First-principles data

r²SCAN run on Ba3ZnO4 (R-3c) finished: maximum phonon frequency = 590 1/cm, highest long-wavelength LO phonon frequency ωLO = 590 1/cm, average phonon wavenumber = 210 1/cm, Debye temperature from the first moment of the phonon density of states = 402 K, largest gap in the phonon spectrum = 138 1/cm, zero-point energy = 39.0 meV per atom
r²SCAN run on Pr2O3 (Ia-3) finished: maximum phonon frequency = 559 1/cm, highest long-wavelength LO phonon frequency ωLO = 559 1/cm, average phonon wavenumber = 277 1/cm, Debye temperature from the first moment of the phonon density of states = 532 K, largest gap in the phonon spectrum = 40 1/cm, zero-point energy = 51.6 meV per atom
r²SCAN run on Dy3FeGaS7 (P63) finished: maximum phonon frequency = 400 1/cm, highest long-wavelength LO phonon frequency ωLO = 400 1/cm, average phonon wavenumber = 195 1/cm, Debye temperature from the first moment of the phonon density of states = 373 K, largest gap in the phonon spectrum = 51 1/cm, zero-point energy = 36.2 meV per atom
r²SCAN run on InGa2N3 (Cmc21) finished: maximum phonon frequency = 704 1/cm, highest long-wavelength LO phonon frequency ωLO = 704 1/cm, average phonon wavenumber = 390 1/cm, Debye temperature from the first moment of the phonon density of states = 748 K, largest gap in the phonon spectrum = 168 1/cm, zero-point energy = 72.5 meV per atom
r2SCAN+U run on YFeIrO6 (P-31c) (remark: has imaginary modes; may be too low, without LO-TO splitting) finished: maximum phonon frequency = 703 1/cm
r²SCAN run on GdPS (Pnma) (remark: may be too low, without LO-TO splitting) finished: maximum phonon frequency = 429 1/cm
r²SCAN run on orthorhombic AgSCN (Pnnm) finished: maximum phonon frequency = 2179 1/cm, highest long-wavelength LO phonon frequency ωLO = 2179 1/cm, average phonon wavenumber = 394 1/cm, Debye temperature from the first moment of the phonon density of states = 756 K, largest gap in the phonon spectrum = 1376 1/cm, zero-point energy = 73.3 meV per atom
r2SCAN+rVV10 run on ZnMnAl4Se8 (P-4) finished: maximum phonon frequency = 401 1/cm, highest long-wavelength LO phonon frequency ωLO = 398 1/cm, average phonon wavenumber = 197 1/cm, Debye temperature from the first moment of the phonon density of states = 379 K, largest gap in the phonon spectrum = 79 1/cm, zero-point energy = 36.7 meV per atom
r²SCAN run on Ti5TaC6 (C2/m) finished: maximum phonon frequency = 765 1/cm, average phonon wavenumber = 437 1/cm, Debye temperature from the first moment of the phonon density of states = 839 K, largest gap in the phonon spectrum = 68 1/cm, zero-point energy = 81.3 meV per atom, cV(298 K) = 0.419 J g⁻¹ K⁻¹
r2SCAN+rVV10 run on Cs4MnSe4 (Ccce) (remark: may be too low, without LO-TO splitting) finished: maximum phonon frequency = 314 1/cm
r2SCAN+rVV10 run on C2H7NS (Cc) finished: maximum phonon frequency = 3088 1/cm, average phonon wavenumber = 1294 1/cm, Debye temperature from the first moment of the phonon density of states = 2482 K, largest gap in the phonon spectrum = 1123 1/cm, zero-point energy = 240.6 meV per atom, cV(298 K) = 1.17 J g⁻¹ K⁻¹
r2SCAN+U run on SrV4O10 (P-1) finished: maximum phonon frequency = 1031 1/cm, average phonon wavenumber = 397 1/cm, Debye temperature from the first moment of the phonon density of states = 762 K, largest gap in the phonon spectrum = 90 1/cm, zero-point energy = 73.9 meV per atom, cV(298 K) = 0.605 J g⁻¹ K⁻¹